Computed values

Within PBEsol, cubic platinum zinc antimonide Pt₆ZnSb (space group Fm3̄m, No. 225) is found to have a conventional cell volume of 493.1 Å³ and a number of atoms in the cell of 32.
monoclinic Sn₂Sb₂Te₅ (space group Cm, No. 8) was studied in PBEsol, where its unit cell volume equals 581.3 Å³ and its number of formula units Z equals 2.
Ti2CrH6 (space group P-3m1) was studied in PBE, where its volume of the unit cell (9 atoms) equals 60.93 Å³ and its volume per atom equals 6.770 Å³.
D022 VAl3 (space group I4/mmm) was studied in PBE, where its volume of the conventional unit cell (8 atoms) equals 117.8 Å³ and its volume per atom equals 14.73 Å³.
Within TM, rhombohedral indium gallium antimonide InGaSb₂ (space group R3m, No. 160) (remark: doubtful: the cell isn't fully relaxed) is found to have a conventional cell volume (hexagonal axes) of 751.8 Å³ and a number of formula units Z of 6.
Within r2SCAN, monoclinic La₂Ir₃Al₉ intermetallic (space group C2/c, No. 15) is found to have a volume of the conventional unit cell (56 atoms) of 978.3 Å³.
HfRuAl2 (space group F-43m) was studied in r2SCAN, where its volume of the unit cell (16 atoms) equals 249.3 Å³.
tetragonal iron carbide Fe₄C (space group I4/mmm, No. 139) was studied in r2SCAN, where its unit cell volume (Z = 2) equals 107.2 Å³ and its volume per atom equals 10.72 Å³.
CdZn2S3 (space group P3m1) was studied in TPSS, where its cell volume equals 260.9 Å³ and its number of formula units Z equals 2.
MgCd2Se3 (space group Cmc21) was studied in r2SCAN, where its unit cell volume equals 671.5 Å³ and its number of atoms in the cell equals 24.
orthorhombic sodium indium sulfide Na₅InS₄ (space group I222, No. 23) was studied in r2SCAN, where its unit cell volume (20 atoms) equals 498.0 Å³ and its volume per atom equals 24.90 Å³.
triclinic hafnium titanium zirconium oxide HfTiZr₂O₂ (space group P1, No. 1) was studied in HSE06, where its volume of the unit cell equals 177.4 Å³ and its number of formula units Z equals 2.